crystal, space group, case, method, remark, result
SrZrGeO₅, #15, -, HSE, -, computed band gap 5.52 eV
K₃RuCl₂F₆, #164, -, r2SCAN shifted to the HSE06 gap, -, refractive index at 589 nm (across c) 2.44; refractive index at 589 nm (along c) 1.73
C6H12N2O6P2Zn2, P21/c, -, r2SCAN+rVV10, -, hole mass (along b) 11 m_e; hole mass (at 9° from [101]) 12 m_e; hole mass (at 18° from [10−1]) 46 m_e
Mg₁₄NbZn, #38, -, r²SCAN, -, nearest neighbours (Mg–Zn) 3.00 Å; nearest neighbours (Mg–Nb) 3.01 Å; nearest neighbours (Mg–Mg) 3.02 Å
Rb₄InAsCl₁₂, #123, -, r2SCAN+rVV10, -, energy above hull 0.0 meV/atom; cohesive energy 3.03 eV/atom; density 3.25 g/cm³
rhombohedral SrCN₂(011̄2)/monoclinic Ga₂O₃(100) heterojunction, -, -, r2SCAN+rVV10 with HSE06 band edges, -, valence offset (film less substrate) 1.35 eV; conduction offset (film less substrate) 1.59 eV
BaCa2Si3O9, P-1, "(010) surface, ending in O (out of SiO) over BaO, Si (out of SiO) and O, from the bulk band edges", HSE, -, surface ionization energy 7.50 eV
W₂FeSn, #139, -, r²SCAN, -, density 13.25 g/cm³; energy above competing phases 295 meV/atom; cohesive energy 5.67 eV/atom; states at Fermi level 0.33 per eV per atom
Zn₂SeS, #160, T = 300 K, r²SCAN, -, lattice thermal conductivity within one 100 nm grain (a) 7.3 W/(m K); lattice thermal conductivity within one 100 nm grain (b) 7.3 W/(m K); lattice thermal conductivity within one 100 nm grain (c) 6.2 W/(m K)
melt-quenched amorphous Al₃NO₃, -, "interstitial Na, mean across sites", r²SCAN, the same calculation in HSE06 failed its lab check in oxides; a learned potential made the glass, transition level above valence band (+1/0) 3.67 eV
K2La(NO3)5·2H2O, Fdd2, -, r²SCAN, -, electron mass (along a) 8.9 m_e; electron mass (along c) 29 m_e
Sb6O7(SO4)2, Ccc2, -, r²SCAN, -, field gradient Vzz (S) -2.72 ×10²¹ V/m²; field gradient's asymmetry (S) 0.91; quadrupole coupling size (S) 4.57 MHz; highest NQR line (S) 2.58 MHz
Cs₂ScAlTe₄, #5, +3% (001) biaxial strain, GGA-PBEsol, -, volume 43.0 Å³/atom
alpha-quartz GeO2, P3121, F on O's site next to F on O's site, HSE, -, binding energy (positive if they attract) (Fermi level at the host's own trapped hole's level) -0.36 eV; binding energy (positive if they attract) (Fermi level at mid-gap) -0.36 eV; binding energy (positive if they attract) (Fermi level at the conduction band's bottom) -0.38 eV; binding energy (positive if they attract) (between neutral defects) 2.74 eV
Y₃RhIr₂In₂Ge, #38, -, r²SCAN, -, mean Bader charge (Y) 1.70 e; mean Bader charge (Rh) -1.18 e; mean Bader charge (Ir) -1.86 e; mean Bader charge (In) 0.02 e; mean Bader charge (Ge) -0.23 e
Ba6Mg6As5PH6, P31m, -, PET-MAD-S 1.6 (machine-learned potential), -, transverse speed of sound in a polycrystal 2.477 km/s; elastic Debye temperature 289.5 K
PtGa₂/SiGe(001) stack, -, -, r²SCAN, -, interface energy 0.69 J/m²
NiMoO4·H2O, C2/c, -, r2SCAN+U, -, distance to the next valence band of its spin 0.27 eV
RuSbAs, P21/c, -, r²SCAN, -, field gradient Vzz (Ru) 14.2 ×10²¹ V/m²; field gradient's asymmetry (Ru) 0.82; quadrupole coupling size (Ru) 158 MHz; highest NQR line (Ru) 43.0 MHz; field gradient Vzz (Sb) -28.1 ×10²¹ V/m²; field gradient's asymmetry (Sb) 0.64
Ba₆Mg₅Zn, #65, -, r²SCAN, -, states at the Fermi level 0.81 per eV per atom
Pd2ZrGa, Fm-3m, -, HSE, -, volume 16.5 Å³/atom
Y4In4O11, P1, -, DD-r2SCANH with spin-orbit coupling, -, excess of the least direct gap over the band gap by DD-r2SCANH 0.21 eV
PrRh2Si2, I4/mmm, -, r²SCAN, -, interband ε2 (0.5 eV) 44; interband ε2 (0.75 eV) 41; interband ε2 (1 eV) 31; interband ε2 (1.25 eV) 24; interband ε2 (1.5 eV) 20; interband ε2 (2 eV) 15
InRu₂O₆, #150, -, r²SCAN, with most of the surface rearranged, elongation of the equilibrium shape 1; flatness of the equilibrium shape 1.19; mean surface energy of the equilibrium shape 1.14 J/m²; formation energy of a 5 nm particle -1.087 eV per atom; share of the equilibrium shape on {0001} 1.5 %